DFT results

formula	symmetry	method	result
MgPdSi	P2_1/c	DFT (r2SCAN)	elastic stiffness constant C11 164 GPa; elastic stiffness constant C12 69.8 GPa; elastic stiffness constant C13 83.7 GPa; elastic stiffness constant C22 133 GPa; elastic stiffness constant C23 90.6 GPa; elastic stiffness constant C33 138 GPa
Ba6Mg5In	Immm	DFT (r2SCAN)	elastic stiffness constant C44 18.9 GPa; elastic stiffness constant C55 5.3 GPa; elastic stiffness constant C66 18.7 GPa
VMn4Co10Si5	R-3m	DFT (r2SCAN)	elastic stiffness constant C11 425 GPa; elastic stiffness constant C12 151 GPa; elastic stiffness constant C13 125 GPa; elastic stiffness constant C33 454 GPa; elastic stiffness constant C44 112 GPa; elastic stiffness constant C14 -35.0 GPa
FeTh2S5	C2/c	DFT (r2SCAN)	elastic stiffness constant C11 141 GPa; elastic stiffness constant C12 62.5 GPa; elastic stiffness constant C13 67.0 GPa; elastic stiffness constant C22 104 GPa; elastic stiffness constant C23 82.3 GPa; elastic stiffness constant C33 139 GPa
Y4Rh2CuGa	P4/mmm	DFT (r2SCAN)	elastic stiffness constant C11 134 GPa; elastic stiffness constant C12 71.6 GPa; elastic stiffness constant C13 72.2 GPa; elastic stiffness constant C33 137 GPa; elastic stiffness constant C44 34.3 GPa; elastic stiffness constant C66 34.3 GPa
nickelaustinite (CaNi(AsO4)(OH))	-	r2SCAN+U and HSE06	elastic stiffness constant C44 52.5 GPa; elastic stiffness constant C55 51.4 GPa; elastic stiffness constant C66 50.0 GPa
NaEu(C2O4)(SO3)·3H2O	P-1	r2SCAN+rVV10	elastic stiffness constant C24 -3.5 GPa; elastic stiffness constant C25 2.3 GPa; elastic stiffness constant C26 -3.3 GPa; elastic stiffness constant C34 5.2 GPa; elastic stiffness constant C35 4.2 GPa; elastic stiffness constant C36 -1.2 GPa
TiCuGa	P6_3/mmc	DFT (r2SCAN)	elastic stiffness constant C11 273 GPa; elastic stiffness constant C12 91.6 GPa; elastic stiffness constant C13 78.5 GPa; elastic stiffness constant C33 194 GPa; elastic stiffness constant C44 81.5 GPa
Sr2CaInO	P4/mmm	r2SCAN+rVV10	elastic stiffness constant C11 72.7 GPa; elastic stiffness constant C12 25.3 GPa; elastic stiffness constant C13 35.3 GPa; elastic stiffness constant C33 91.4 GPa; elastic stiffness constant C44 45.8 GPa; elastic stiffness constant C66 32.2 GPa
YBiCr2O8	F222	r2SCAN+U	elastic stiffness constant C44 76.2 GPa; elastic stiffness constant C55 44.8 GPa; elastic stiffness constant C66 43.6 GPa
C12H28N6NiO6	P-1	r2SCAN+rVV10	elastic stiffness constant C44 11.4 GPa; elastic stiffness constant C55 7.6 GPa; elastic stiffness constant C66 5.6 GPa; elastic stiffness constant C14 -1.5 GPa; elastic stiffness constant C15 -1.8 GPa; elastic stiffness constant C16 -1.7 GPa
Cu6TiGeSe8	F-43m	DFT (r2SCAN)	elastic stiffness constant C11 82.9 GPa; elastic stiffness constant C12 66.0 GPa; elastic stiffness constant C44 24.0 GPa